Calculated properties

r2SCAN shifted to the HSE06 gap gives layered perovskite BaLa4Ti4O15 an onset of direct absorption at 1 per μm of 4.26 eV, a computed onset above band gap of 0.03 eV, an onset of direct absorption at 10 per μm of 4.53 eV, a direct absorption at 589 nm of 0.00 per μm and an efficiency of an ideal solar cell 0.5 μm thick by direct absorption of 0.0 %.
r2SCAN shifted to the HSE06 gap with spin–orbit coupling predicts that LiBiP2O7 in #4 has an onset of direct absorption at 1 per μm of 4.92 eV, a computed onset above band gap of 0.10 eV, an onset of direct absorption at 10 per μm of 4.97 eV, a direct absorption at 589 nm of 0.00 per μm and an efficiency of an ideal solar cell 0.5 μm thick by direct absorption of 0.0 %.
r2SCAN shifted to the HSE06 gap predicts that RbTlNpF6 in #163 has an onset of direct absorption at 1 per μm of 6.37 eV, a computed onset above band gap of 2.23 eV, an onset of direct absorption at 10 per μm of 6.66 eV, a direct absorption at 589 nm of 0.00 per μm and an efficiency of an ideal solar cell 0.5 μm thick by direct absorption of 0.0 %.
r2SCAN shifted to the HSE06 gap gives Ba4Sb2O9 in #176 an onset of direct absorption at 1 per μm of 5.33 eV, a computed onset above band gap of 0.42 eV, an onset of direct absorption at 10 per μm of 5.99 eV, a direct absorption at 589 nm of 0.00 per μm and an efficiency of an ideal solar cell 0.5 μm thick by direct absorption of 0.0 %.
r2SCAN+rVV10 shifted to the HSE06 gap gives C17H14BrNO4 in P-1 an onset of direct absorption at 1 per μm of 3.93 eV, a computed onset above band gap of 0.02 eV, an onset of direct absorption at 10 per μm of 4.03 eV, a direct absorption at 589 nm of 0.00 per μm and an efficiency of an ideal solar cell 0.5 μm thick by direct absorption of 0.1 %.
r2SCAN shifted to the HSE06 gap with spin–orbit coupling predicts that Ag3PoF7 in #8 has an onset of direct absorption at 1 per μm of 3.79 eV, a computed onset above band gap of 0.10 eV, an onset of direct absorption at 10 per μm of 4.17 eV, a direct absorption at 589 nm of 0.00 per μm and an efficiency of an ideal solar cell 0.5 μm thick by direct absorption of 0.3 %.
r2SCAN+U shifted to the HSE06 gap gives ZnNi3(P2O7)2 in P21/c an onset of direct absorption at 1 per μm of 5.36 eV, a computed onset above band gap of 0.06 eV, an onset of direct absorption at 10 per μm of 6.45 eV, a direct absorption at 589 nm of 0.00 per μm and an efficiency of an ideal solar cell 0.5 μm thick by direct absorption of 0.0 %.
r2SCAN+U shifted to the HSE06 gap predicts that Cr2Ti2O7 in #12 has an onset of direct absorption at 1 per μm of 4.08 eV, a computed onset above band gap of 0.27 eV, an onset of direct absorption at 10 per μm of 4.28 eV, a direct absorption at 589 nm of 0.00 per μm and an efficiency of an ideal solar cell 0.5 μm thick by direct absorption of 0.0 %.
r2SCAN+U shifted to the HSE06 gap gives ZnGa2VO6 in #15 an onset of direct absorption at 1 per μm of 2.96 eV, a computed onset above band gap of 0.02 eV, an onset of direct absorption at 10 per μm of 4.82 eV, a direct absorption at 589 nm of 0.00 per μm and an efficiency of an ideal solar cell 0.5 μm thick by direct absorption of 4.3 %.
r2SCAN shifted to the HSE06 gap with spin–orbit coupling gives K4PbF6 in #167 an onset of direct absorption at 1 per μm of 5.54 eV, a computed onset above band gap of 0.01 eV, an onset of direct absorption at 10 per μm of 5.54 eV, a direct absorption at 589 nm of 0.00 per μm and an efficiency of an ideal solar cell 0.5 μm thick by direct absorption of 0.0 %.
r2SCAN+rVV10 shifted to the HSE06 gap predicts that KAgPu2Cl8 in #10 has an onset of direct absorption at 1 per μm of 3.88 eV, a computed onset above band gap of 0.41 eV, an onset of direct absorption at 10 per μm of 4.64 eV, a direct absorption at 589 nm of 0.00 per μm and an efficiency of an ideal solar cell 0.5 μm thick by direct absorption of 0.3 %.
r2SCAN shifted to the HSE06 gap predicts that KIn(SO4)2 in C2/m has an onset of direct absorption at 1 per μm of 6.77 eV, a computed onset above band gap of 0.75 eV, an onset of direct absorption at 10 per μm of 7.01 eV, a direct absorption at 589 nm of 0.00 per μm and an efficiency of an ideal solar cell 0.5 μm thick by direct absorption of 0.0 %.
r2SCAN shifted to the HSE06 gap gives jarandolite (CaB3O4(OH)3) an onset of direct absorption at 1 per μm of 8.17 eV, a computed onset above band gap of 0.44 eV, an onset of direct absorption at 10 per μm of 8.95 eV, a direct absorption at 589 nm of 0.00 per μm and an efficiency of an ideal solar cell 0.5 μm thick by direct absorption of 0.0 %.
r2SCAN+rVV10 shifted to the HSE06 gap predicts that C8H20AlN3 in P-1 has an onset of direct absorption at 1 per μm of 5.92 eV, a computed onset above band gap of 0.41 eV, an onset of direct absorption at 10 per μm of 6.58 eV, a direct absorption at 589 nm of 0.00 per μm and an efficiency of an ideal solar cell 0.5 μm thick by direct absorption of 0.0 %.
r2SCAN+rVV10 shifted to the HSE06 gap gives ZrMo2O8 in #164 an onset of direct absorption at 1 per μm of 4.72 eV, a computed onset above band gap of 0.10 eV, an onset of direct absorption at 10 per μm of 5.06 eV, a direct absorption at 589 nm of 0.00 per μm and an efficiency of an ideal solar cell 0.5 μm thick by direct absorption of 0.0 %.
r2SCAN shifted to the HSE06 gap predicts that ScMoO4Br in #12 has an onset of direct absorption at 1 per μm of 3.69 eV, a computed onset above band gap of 0.23 eV, an onset of direct absorption at 10 per μm of 4.88 eV, a direct absorption at 589 nm of 0.00 per μm and an efficiency of an ideal solar cell 0.5 μm thick by direct absorption of 0.5 %.
r2SCAN shifted to the HSE06 gap predicts that Rb3Sr2NpO6 in C2/m has an onset of direct absorption at 1 per μm of 3.23 eV, a computed onset above band gap of 0.18 eV, an onset of direct absorption at 10 per μm of 5.38 eV, a direct absorption at 589 nm of 0.00 per μm and an efficiency of an ideal solar cell 0.5 μm thick by direct absorption of 1.4 %.
r2SCAN+rVV10 shifted to the HSE06 gap gives Cs3Tm3NpS8 in #166 (remark: 4f levels left out) an onset of direct absorption at 1 per μm of 3.02 eV, a computed onset above band gap of 0.09 eV, an onset of direct absorption at 10 per μm of 3.87 eV, a direct absorption at 589 nm of 0.00 per μm and an efficiency of an ideal solar cell 0.5 μm thick by direct absorption of 2.7 %.
r2SCAN+U shifted to the HSE06 gap gives CaNiCoF6 in #102 an onset of direct absorption at 1 per μm of 6.37 eV, a computed onset above band gap of 1.10 eV, an onset of direct absorption at 10 per μm of 6.46 eV, a direct absorption at 589 nm of 0.00 per μm and an efficiency of an ideal solar cell 0.5 μm thick by direct absorption of 0.0 %.
r2SCAN+U shifted to the HSE06 gap gives GdCrSO6 in P-31c an onset of direct absorption at 1 per μm of 4.69 eV, a computed onset above band gap of 0.07 eV, an onset of direct absorption at 10 per μm of 5.33 eV, a direct absorption at 589 nm of 0.00 per μm and an efficiency of an ideal solar cell 0.5 μm thick by direct absorption of 0.0 %.
r2SCAN+rVV10 shifted to the HSE06 gap predicts that C12H20N2O2 in #2 has an onset of direct absorption at 1 per μm of 3.02 eV, a computed onset above band gap of 0.03 eV, an onset of direct absorption at 10 per μm of 3.21 eV, a direct absorption at 589 nm of 0.00 per μm and an efficiency of an ideal solar cell 0.5 μm thick by direct absorption of 4.3 %.
r2SCAN shifted to the HSE06 gap gives Lu5Y11O24 in #1 an onset of direct absorption at 1 per μm of 5.67 eV, a computed onset above band gap of 0.09 eV, an onset of direct absorption at 10 per μm of 6.52 eV, a direct absorption at 589 nm of 0.00 per μm and an efficiency of an ideal solar cell 0.5 μm thick by direct absorption of 0.0 %.
r2SCAN shifted to the HSE06 gap gives GeO2 in #15 an onset of direct absorption at 1 per μm of 6.11 eV, a computed onset above band gap of 0.56 eV, an onset of direct absorption at 10 per μm of 6.50 eV, a direct absorption at 589 nm of 0.00 per μm and an efficiency of an ideal solar cell 0.5 μm thick by direct absorption of 0.0 %.
r2SCAN+rVV10 shifted to the HSE06 gap predicts that C11H10Cl2CuIN2S2 in #2 has an onset of direct absorption at 1 per μm of 2.86 eV, a computed onset above band gap of 0.00 eV, an onset of direct absorption at 10 per μm of 3.34 eV, a direct absorption at 589 nm of 0.00 per μm and an efficiency of an ideal solar cell 0.5 μm thick by direct absorption of 6.0 %.
r2SCAN shifted to the HSE06 gap predicts that ordered RbMg0.5Zn0.5F3 in #123 has an onset of direct absorption at 1 per μm of 8.78 eV, a computed onset above band gap of 1.11 eV, an onset of direct absorption at 10 per μm of 9.17 eV, a direct absorption at 589 nm of 0.00 per μm and an efficiency of an ideal solar cell 0.5 μm thick by direct absorption of 0.0 %.
r2SCAN+U shifted to the HSE06 gap predicts that Sr2YMnO5 in #36 has an onset of direct absorption at 1 per μm of 3.24 eV, a computed onset above band gap of 0.04 eV, an onset of direct absorption at 10 per μm of 3.40 eV, a direct absorption at 589 nm of 0.00 per μm and an efficiency of an ideal solar cell 0.5 μm thick by direct absorption of 2.5 %.
r2SCAN+rVV10 shifted to the HSE06 gap predicts that HgNpCl5 in #2 has an onset of direct absorption at 1 per μm of 2.96 eV, a computed onset above band gap of 0.26 eV, an onset of direct absorption at 10 per μm of 4.17 eV, a direct absorption at 589 nm of 0.00 per μm and an efficiency of an ideal solar cell 0.5 μm thick by direct absorption of 5.2 %.
r2SCAN+U+rVV10 shifted to the HSE06 gap predicts that Al2TiI6Br2 in #12 has an onset of direct absorption at 1 per μm of 3.90 eV, a computed onset above band gap of 0.90 eV, an onset of direct absorption at 10 per μm of 4.64 eV, a direct absorption at 589 nm of 0.00 per μm and an efficiency of an ideal solar cell 0.5 μm thick by direct absorption of 0.4 %.
r2SCAN shifted to the HSE06 gap gives KCOF3 in P21/c an onset of direct absorption at 1 per μm of 8.74 eV, a computed onset above band gap of 0.11 eV, an onset of direct absorption at 10 per μm of 10.59 eV, a direct absorption at 589 nm of 0.00 per μm and an efficiency of an ideal solar cell 0.5 μm thick by direct absorption of 0.0 %.
r2SCAN+rVV10 shifted to the HSE06 gap predicts that Rb4SiS4 in #137 has an onset of direct absorption at 1 per μm of 4.29 eV, a computed onset above band gap of 0.44 eV, an onset of direct absorption at 10 per μm of 4.79 eV, a direct absorption at 589 nm of 0.00 per μm and an efficiency of an ideal solar cell 0.5 μm thick by direct absorption of 0.0 %.
r2SCAN+rVV10 shifted to the HSE06 gap gives FrIn3Cl8 in #164 an onset of direct absorption at 1 per μm of 3.70 eV, a computed onset above band gap of 0.27 eV, an onset of direct absorption at 10 per μm of 4.06 eV, a direct absorption at 589 nm of 0.00 per μm and an efficiency of an ideal solar cell 0.5 μm thick by direct absorption of 0.5 %.
r2SCAN shifted to the HSE06 gap predicts that NaLiCdF4 in #74 has an onset of direct absorption at 1 per μm of 6.90 eV, a computed onset above band gap of 0.66 eV, an onset of direct absorption at 10 per μm of 7.52 eV, a direct absorption at 589 nm of 0.00 per μm and an efficiency of an ideal solar cell 0.5 μm thick by direct absorption of 0.0 %.